[DFT (r2SCAN)] AlLiGe2N4 (space group Pc, monoclinic): volume of the conventional unit cell = 172.0 Å³, number of atoms in the cell = 16
[DFT (r2SCAN)] ZnPt2Li (space group I4/mmm, tetragonal): cell volume = 218.1 Å³, number of formula units Z = 4
[DFT (r2SCAN)] KNaCa2C2O6F2 (space group P-3m1, trigonal): cell volume V = 185.5 Å³, number of atoms in the cell = 14
[DFT (PBEsol)] inverse Heusler CoFe2Ge: conventional cell volume = 178.6 Å³, number of atoms in the cell = 16
[MACE-MPA-0 (machine-learned potential)] AlScLu2O6 (space group C2/m, monoclinic): cell volume V (Z = 2) = 225.7 Å³
[DFT (r2SCAN)] Ta3NaN5 (space group Cmcm, orthorhombic): conventional cell volume = 423.4 Å³, number of atoms in the cell = 36, volume per atom = 11.76 Å³
[rev-vdW-DF2] ScBN2 (space group P3m1, trigonal): unit cell volume = 74.05 Å³, number of formula units Z = 2
[PET-MAD-S 1.6 (machine-learned potential)] V2ZrC2 (space group Immm, orthorhombic): volume of the unit cell (Z = 2) = 125.4 Å³
[DFT (r2SCAN)] Ni13Fe3 (space group P-6m2, hexagonal): unit cell volume = 171.8 Å³, number of formula units Z = 1
[DFT (r2SCAN)] ZnCu2GeSe2Te2 (space group Fmm2, orthorhombic): unit-cell volume = 782.1 Å³, number of formula units Z = 4
[HSE06+D3] ZnGa2SeS3 (space group Pnma): volume of the unit cell (Z = 4) = 596.7 Å³
[DFT (PBEsol)] NiAs-type VP (space group P63/mmc): volume of the unit cell (4 atoms) = 51.53 Å³, volume per atom = 12.88 Å³
[DFT (r2SCAN)] Cu2YbGe2 (space group I4/mmm, tetragonal): cell volume V = 167.4 Å³, number of atoms in the cell = 10
[hybrid DFT (HSE06)] Ga2Ti6S (space group Fm-3m, cubic): volume of the conventional unit cell = 597.1 Å³, number of atoms in the cell = 36
[r2SCAN+rVV10] Zn2(O2)F4 (space group C2/m): cell volume V (Z = 2) = 203.8 Å³, volume per atom = 12.74 Å³
[DFT (r2SCAN)] Cr3TlSe5 (space group C2/m, monoclinic): unit cell volume = 806.4 Å³, number of formula units Z = 4
[PBE+U] MnHgBa3O6 (space group R-3c, rhombohedral): unit-cell volume (hexagonal axes, 66 atoms) = 1078 Å³
[r2SCAN+rVV10] K3NbO6 (space group Imm2, orthorhombic): unit-cell volume (20 atoms) = 370.2 Å³
[DFT (r2SCAN)] HfMn2V (space group Fm-3m, cubic) (remark: doubtful): volume of the conventional unit cell (Z = 4) = 249.8 Å³, volume per atom = 15.61 Å³
[r2SCAN+D4] KCs2OBr (space group P4/mmm, tetragonal): unit cell volume (Z = 1) = 175.9 Å³
[DFT-LDA] Zn4CdSeTe4 (space group Imm2, orthorhombic): unit cell volume = 546.3 Å³, number of formula units Z = 2, volume per atom = 27.31 Å³
[DFT (PBEsol)] CoPtB (space group Ima2): cell volume V = 123.9 Å³, number of atoms in the cell = 12
[r2SCAN+rVV10] Ga2SrS4 (space group I-4, tetragonal): volume of the unit cell = 334.5 Å³, number of atoms in the cell = 14, volume per atom = 23.89 Å³
[PBE+D3(BJ)] SbNbBi2I2 (space group P-6m2, hexagonal): cell volume V = 170.4 Å³, number of formula units Z = 1
[vdW-DF3-opt1] InWCl6 (space group F-43m, cubic): cell volume V = 869.3 Å³, number of atoms in the cell = 32
[DFT (r2SCAN)] AlPdMg4 (space group I422, tetragonal): unit-cell volume (Z = 2) = 234.6 Å³
[r2SCAN+rVV10] 3R-GaCuO2: unit-cell volume (hexagonal axes, Z = 3) = 129.5 Å³
[DFT (r2SCAN)] NbTaK2O6 (space group P4/mmm, tetragonal): unit cell volume = 129.2 Å³, number of formula units Z = 1, volume per atom = 12.92 Å³
[PET-OMat-S (machine-learned potential)] Zr2CS MAX phase: cell volume = 124.2 Å³, number of formula units Z = 2
[r2SCAN+rVV10] SnGa4Sb2S (space group I-42m, tetragonal): conventional cell volume = 424.8 Å³, number of atoms in the cell = 16, volume per atom = 26.55 Å³
[DFT (r2SCAN)] Zn4Hg3 (space group R-3m, rhombohedral): volume of the conventional unit cell (hexagonal axes) = 423.4 Å³, number of atoms in the cell = 21
[DFT (PBEsol)] In2B2N3Sb (space group Imm2): volume of the unit cell (16 atoms) = 292.3 Å³